First-principles data

GaBe₂AsTe₂ [P3m1] | r2SCAN+rVV10 | volume of the conventional unit cell 134.8 Å³ | number of atoms in the cell 6
RhCa₃O₆ [Fm3̄m] | MACE-MPA-0 (machine-learned potential) | unit cell volume 550.9 Å³ | number of formula units Z 4
hP12-WB₂ | SevenNet-l3i5 (machine-learned potential) | cell volume (Z = 4) 111.4 Å³
Cu₅Rh₄ [I4/mmm] | r2SCAN | unit cell volume (Z = 2) 228.2 Å³
HfTa3N6 [Ia-3] | r2SCAN | unit-cell volume (80 atoms) 947.2 Å³ | volume per atom 11.84 Å³
TlV₂Nb₃ [Cmmm] | PBEsol | unit cell volume (Z = 2) 201.5 Å³
YAgSSe [R3m] | HSE06 | cell volume V (hexagonal axes, 12 atoms) 274.4 Å³
Mn₃Nb₂Hf [P4/mmm] | MS-PBEl | cell volume 86.88 Å³ | number of atoms in the cell 6